NbTeS₄ (space group P-1) was studied in hybrid DFT (HSE06), where its computed E_gap equals 1.0 eV.
Within CAM-B3LYP, KIn(TeO₃)₂ (space group Pnma) (using the r²SCAN-relaxed structure) is found to have a computed E_gap of 7.1 eV.
Within DFT (r2SCAN), Pb2Sn2HgS5 (space group Cm) is found to have a computed lowest direct bandgap of 0.799 eV.
rubidium potassium sulfide (RbKS) (space group P4/nmm) was studied in SevenNet-0+D3(BJ) (machine-learned potential), where its lowest Γ-point phonon frequency excluding acoustic modes (imaginary reported as negative) equals 51.08 cm^-1.
cerium nickel silicide (Ce₃Ni₆Si₂) (space group Im-3m) was studied in DFT (r2SCAN), where its saturation magnetisation μ_0M_s equals 0.21 T and its spin polarisation P(EF) equals 91 %.
A carbon atom occupying an oxygen lattice site paired with a gallium atom occupying an aluminum lattice site in sapphire (Al₂O₃) was studied in DFT (r2SCAN), where its pairing energy (energy cost of separating the pair) for C_O× + Ga_Al× -> (C_O-Ga_Al)× equals 0.34 eV.
Within DFT (r2SCAN), scandium nickel silicide (ScNi₆Si₄) (space group P-6m2) (remark: metallic, and in good metals electrons carry most of the heat) is found to have a Pugh's ratio B/G of 2.45, a speed of sound (longitudinal) of 6.82 km s⁻¹, a transverse acoustic velocity of 3.50 km s⁻¹, an average sound velocity of 3.92 km s⁻¹, a characteristic Debye temperature Θ of 510 K and a minimum phonon thermal conductivity of 1.5 W/m·K.
TlPaOS2 (space group P4/mmm) was studied in DFT (r2SCAN), where its magnitude of CQ(O) equals 0.447 MHz, its O NQR frequency ν_NQR (highest line) equals 0.134 MHz, its principal EFG component Vzz at the S site equals 2.61 ×10²¹ V/m², its electric field gradient asymmetry η at the sulfur nucleus equals 0.73, its magnitude of CQ(S) equals 4.38 MHz and its S NQR frequency ν_NQR (highest line) equals 2.38 MHz.
Within DFT (r2SCAN), Ca₂NiCu₃ intermetallic (space group P6₃/mmc) is found to have a number of 3d electrons per nickel atom in filled states of 9.1, an occupied Ni 3d band center relative to the Fermi level of -1.37 eV, a number of 3d electrons per copper atom in filled states of 9.8 and an occupied Cu 3d band center relative to the Fermi level of -3.14 eV.
Within DFT (r2SCAN), Zr₂AgSn intermetallic (space group P4/mmm) is found to have a ρλ along the worst axis of 14.0 ×10⁻¹⁶ Ω m².
NiCu2Au2 (space group C2/m) was studied in DFT (r2SCAN), where its volume per atom equals 14 Å3/atom.
Sr2Pd3Zn6 (space group P-62m) was studied in DFT (r2SCAN), where its principal EFG component Vzz at the Sr site equals -0.65 ×10²¹ V/m², its electric field gradient asymmetry η at the strontium nucleus equals 0.00, its magnitude of CQ(Sr) equals 4.81 MHz, its Sr NQR frequency ν_NQR (highest line) equals 0.801 MHz, its principal EFG component Vzz at the Pd site equals -6.73 ×10²¹ V/m² and its electric field gradient asymmetry η at the palladium nucleus equals 0.27.